According to r2SCAN+rVV10, LuIr$_2$(111) [Fd$\bar{3}$m] on top of InS(010) [Pnnm] (remark: this method failed a lab check: work of separation) has an ideal work of separation of 3.08 J/m2. According to r2SCAN+rVV10, Al3Sc(111) on Sc-ended ScB2(11−21) (aluminium diboride structure) has an ideal work of separation of 2.02 J/m2, a W$_{ad}$ (capped at 2γ_metal) of 2.02 J/m2, a Young contact angle θ$_Y$ of 70 deg and an interface spacing of 1.87 Å. At the r2SCAN+rVV10 level, Cmcm CaTi2O4(001) on P63/mmc InGaO3(0001) (remark: this method failed a lab check: work of separation) shows an ideal work of separation of 2.39 J/m2. According to r2SCAN+rVV10, Pnma NdRhO3(001) on P42/mnm SnO2(100) has an ideal work of separation of 2.99 J/m2, a shortest nearest-neighbour distance across the interface of 1.98 Å and an interface dipole potential step ΔV of -2.08 eV. At the r2SCAN+rVV10 level, YCuS$_2$(101) [Pnma] on top of MgSc$_2$S$_4$(100) [Fd$\bar{3}$m] shows an ideal work of separation of 1.05 J/m2, a shortest nearest-neighbour distance across the interface of 2.18 Å and an interface dipole potential step ΔV of -0.623 eV. According to r2SCAN+rVV10, MgAu(110) [Pm$\bar{3}$m] on top of LaZn(110) [Pm$\bar{3}$m] has an ideal work of separation of 1.83 J/m2, a shortest nearest-neighbour distance across the interface of 2.72 Å and a CPD of 1.06 eV. At the r2SCAN+rVV10 level, MgIn$_2$S$_4$(100) [Fd$\bar{3}$m] on top of MgSc$_2$S$_4$(100) [Fd$\bar{3}$m] shows an ideal work of separation of 2.25 J/m2, a shortest nearest-neighbour distance across the interface of 2.43 Å and an interface dipole potential step ΔV of -0.347 eV. At the r2SCAN+rVV10 level, Cu(100) [Fm$\bar{3}$m] on top of GaF$_3$(01$\bar{1}$2) [R$\bar{3}$c] (remark: this method failed a lab check: work of separation) shows an ideal work of separation of 0.560 J/m2. At the r2SCAN+rVV10 level, Zr$_3$O(0001) [R$\bar{3}$c] on top of Ni$_3$S$_2$(10$\bar{1}$1) [R32] shows an ideal work of separation of 3.72 J/m2, a shortest nearest-neighbour distance across the interface of 2.47 Å and a CPD of -0.30 eV. According to r2SCAN+rVV10, Al(111)/LiCl(110) (rock salt type) (remark: this method failed a lab check: a work of adhesion's change between two substrates) has an ideal work of separation of 0.330 J/m2, a W$_{ad}$ (capped at 2γ_metal) of 0.331 J/m2 and a Young contact angle θ$_Y$ of 133 deg. According to r2SCAN+rVV10, SiC(110) [F$\bar{4}$3m] on top of CuBSe$_2$(101) [I$\bar{4}$2d] has an ideal work of separation of 1.65 J/m2, a shortest nearest-neighbour distance across the interface of 1.96 Å and an interface dipole potential step ΔV of 0.49 eV. According to r2SCAN+rVV10, Ni(110) [Fm$\bar{3}$m] on top of GaSb(110) [F$\bar{4}$3m] (remark: this method failed a lab check: work of separation) has an ideal work of separation of 2.95 J/m2. According to r2SCAN+rVV10, Cu$_2$SnTe$_3$(010) [Imm2] on top of ZnS(110) [F$\bar{4}$3m] (remark: this method failed a lab check: work of separation) has an ideal work of separation of 0.19 J/m2. According to r2SCAN+rVV10, R-3m CaCN2(01-12) on P63/mmc InSe(0001) has an ideal work of separation of 0.321 J/m2, a shortest nearest-neighbour distance across the interface of 3.22 Å and an interface dipole potential step ΔV of -0.145 eV. According to r2SCAN+rVV10, Rh(111)/BaO(110) (rock salt type) (remark: this method failed a lab check: a work of adhesion's change between two substrates) has an ideal work of separation of 1.34 J/m2, a W$_{ad}$ (capped at 2γ_metal) of 1.34 J/m2 and a Young contact angle θ$_Y$ of 120 deg. According to r2SCAN+rVV10, bilayer Sn2Bi2Se5 (remark: this method failed a lab check: work of separation) has a W$_{sep}$ of 0.307 J/m2. At the r2SCAN+rVV10 level, Ir(111)/Cu$_2$O(111) (cuprite type) (remark: this method failed a lab check: a work of adhesion's change between two substrates) shows an ideal work of separation of 2.27 J/m2, a W$_{ad}$ (capped at 2γ_metal) of 2.27 J/m2 and a Young contact angle θ$_Y$ of 103 deg. At the r2SCAN+rVV10 level, HfB$_2$(0001) [P6/mmm] on top of Pd$_3$S(001) [Cmcm], lattice match 3 shows an ideal work of separation of 4.52 J/m2, a shortest nearest-neighbour distance across the interface of 2.45 Å and a CPD of -0.570 eV. At the r2SCAN+rVV10 level, ZrH$_2$(101) [I4/mmm] on top of Y$_5$Si$_3$(10$\bar{1}$0) [P6$_3$/mcm] shows an ideal work of separation of 2.17 J/m2, a shortest nearest-neighbour distance across the interface of 2.11 Å and a CPD of -0.484 eV. According to r2SCAN+rVV10, TbMg(110) [Pm$\bar{3}$m] on top of PrCd(110) [Pm$\bar{3}$m] has an ideal work of separation of 2.12 J/m2, a shortest nearest-neighbour distance across the interface of 3.15 Å and a CPD of 0.19 eV. According to r2SCAN+rVV10, TiB(101) [Pnma] on top of Ta$_2$B(101) [I4/mcm] has an ideal work of separation of 4.17 J/m2, a shortest nearest-neighbour distance across the interface of 2.19 Å and a CPD of -0.24 eV. According to r2SCAN+rVV10, Fm-3m HfO2(110) on Pna21 MgGeN2(010) has an ideal work of separation of 1.86 J/m2, a shortest nearest-neighbour distance across the interface of 1.77 Å and an interface dipole potential step ΔV of -1.10 eV. At the r2SCAN+rVV10 level, CaMg$_2$Bi$_2$(0001) [P$\bar{3}$m1] on top of CdGeAs$_2$(100) [I$\bar{4}$2d] shows an ideal work of separation of 0.95 J/m2 and a shortest nearest-neighbour distance across the interface of 2.61 Å. At the r2SCAN+rVV10 level, CoSi(111) [P2$_1$3] on top of Ti$_2$AlN(0001) [P6$_3$/mmc] shows an ideal work of separation of 5.08 J/m2, a shortest nearest-neighbour distance across the interface of 2.25 Å and a CPD of 0.05 eV.